DFT results

CoSiTi (space group Pnma), dilute Sn impurity by r2SCAN (remark: it replaces Si; with a chemical potential of -1.37 eV for the replaced atom) → E_sol relative to the pure solute element 0.86 eV
CeRhSi₃ (100) surface (space group I4mm), CeRhSi₃ termination above CeRhSi₃ by r2SCAN → μ_loc (topmost Ce atoms) 0.98 Bohr magnetons
BiGaO₅Sr₂ (space group Cmc2₁) by r2SCAN → m*_DOS (electrons) 0.78 mₑ, conduction-band effective DOS at 300 K 1.7e+19 cm^-3, energy of the next conduction band above the lowest one 0.40 eV, hole mass 4.1 mₑ, m*_DOS,h 7.9 mₑ, effective DOS Nv (T = 300 K) 5.6e+20 cm^-3
TlSe-type In₀.₅Ga₀.₅Se (space group I4/mcm) by GW (G₀W₀@HSE06) → computed Eg (direct) 0.60 eV, QP weight at the VBM 0.78, quasiparticle weight at the conduction band minimum 0.80
Cl₄SrZn (space group I4₁/a) by r2SCAN+rVV10 → dNN(Zn–Cl) 2.28 Å, dNN(Sr–Cl) 2.96 Å
Al₂Mg (space group P6₃/mmc) by r2SCAN → electronic DOS at the Fermi energy 0.35 per eV per atom
Hg₃MgS₂Te₂ (space group R3m) by HSE06 → volume 30 Å³/atom
BRhRu₂Zr (space group P4/mmm) by r2SCAN → dNN(Rh–B) 2.03 Å, dNN(Ru–B) 2.06 Å, dNN(Zr–Ru) 2.89 Å
C₂H₄N₂O₄ (space group P1̄) by r2SCAN+rVV10 → E above hull 475 meV per atom, cohesive energy of the solid 4.26 eV atom⁻¹, calculated density 1.79 g/cm^3
ordered Mg₀.₇₅Zn₀.₂₅Te (space group P4̄3m), Ho on the Zn site (Ho_Zn), growth conditions most conducive to defect formation by r2SCAN+rVV10 with HSE06 band edges → defect formation energy with EF halfway between the VBM and CBM 1.01 eV
CsK2Sb (space group Fm-3m), interstitial H by r2SCAN+rVV10 with HSE06 band edges (remark: further charges may be stable) → zero-phonon line energy E_ZPL for capture of a hole by the defect with charge -1 1.19 eV, reorganisation energy λ for hole capture by a centre of charge -1 0.62 eV, average phonon energy for hole capture in charge state -1 14 meV, lower bound on the electron–phonon coupling strength (Huang–Rhys S) for hole capture at defect charge -1 44.8, ΔEb (classical, nonradiative hole capture, q = -1) 0.13 eV, peak emission energy Eem for hole capture at charge -1 (if radiative) 0.57 eV
Ag₄LaSn₄Y₂ (space group Immm) by r2SCAN → real part of the dielectric function at 633 nm 8.0, imaginary part of the dielectric function at 633 nm 19
Mg4RhAg3 (space group P4/mmm) by r2SCAN → Drude plasma frequency 6.25 eV, Fermi velocity vF (rms) 9.57 ×10⁵ m/s, figure of merit ρ0λ 12.8 ×10⁻¹⁶ Ω m², minimum unscreened plasma frequency 5.47 eV, largest intraband plasma frequency 6.60 eV, figure of merit ρλ along the optimal transport axis 11.4 ×10⁻¹⁶ Ω m²
Cu (111)/BiI₃ (0001) interface by r2SCAN+rVV10 (remark: this method failed a lab check: work of separation) → work per unit area to separate the interface into two free surfaces 0.545 J/m^2
C₅Fe₂GaTi₅ (space group P4/mmm), double counting: fixed, bands: r2scan, kelvin: 600 by r2SCAN+DMFT at 600 K with a fixed double counting → percentage of magnetic-ion-derived states at the poorer edge of the DMFT gap Eg, reported as 0 if Eg is zero or set by a wide band 0.00 %
Ba₃O₇Zr₂ (space group I4/mmm) by r2SCAN → clamped-ion dielectric permittivity ε(∞) 4.27, ε0 − ε∞ 33.8, index of refraction (n) 2.07, linear birefringence 0.015, optical reflectivity at photon energies below Eg 0.121, optical polarizability 24.0 Å³ per formula unit